DFT results

Formula & Symmetry & Theory & Result \\
\hline
Ge4S5 & No. 12 & r2SCAN+rVV10 & cell volume 353.5 Å³; number of atoms in the cell 18 \\
MoIr2 & No. 71 & r2SCAN & cell volume 87.48 Å³; number of formula units Z 2 \\
NaCuO & No. 123 & MACE-MPA-0 (machine-learned potential) & cell volume (3 atoms) 44.99 Å³; volume per atom 15.00 Å³ \\
Mo2NiPd8 & C2/m & r2SCAN & cell volume (Z = 2) 322.1 Å³ \\
Zr3Ti3FeSe2 & P31m & r2SCAN+rVV10 & cell volume (Z = 2) 311.6 Å³ \\
BaFe2As2 & No. 139 & r2SCAN & cell volume (Z = 2) 215.2 Å³ \\
Zr8Fe2InGa5 & I4/mmm & r2SCAN+rVV10 & cell volume 583.0 Å³; number of formula units Z 2 \\
FeIr2Ni8 & No. 12 & PBEsol & cell volume (Z = 2) 246.6 Å³ \\